Calculated properties

[r²SCAN] Cu2K3Cl6 [Immm]: AFM–PM transition temperature TN = 50 K, molecular-field ordering temperature = 82 K
[r²SCAN+U+rVV10] InMnCdBr5 [C2/c]: AFM–PM transition temperature TN = 3.5 K, molecular-field ordering temperature = 4.6 K, θCW = -4.6 K, magnon band width = 0.48 meV, spin-wave velocity vsw (maximum) = 0.34 km s⁻¹, minimum spin-wave velocity = 0.21 km s⁻¹
[r²SCAN+U] PtFe2Ba3O9 [P6_3mc]: AFM–PM transition temperature TN = 176 K, molecular-field ordering temperature = 363 K, θCW = 290 K, magnon band width = 102 meV, spin-wave velocity vsw (maximum) = 2.8 km s⁻¹, minimum spin-wave velocity = 1.3 km s⁻¹
[r²SCAN] Cr2RhB2 [Immm]: AFM–PM transition temperature TN = 1280 K, molecular-field ordering temperature = 1620 K, θCW = -1200 K, magnon band width = 343 meV, spin-wave velocity vsw (maximum) = 110 km s⁻¹
[r²SCAN] Al4MnZnSe8 [C2]: AFM–PM transition temperature TN = 6.7 K, molecular-field ordering temperature = 14 K, θCW = -16 K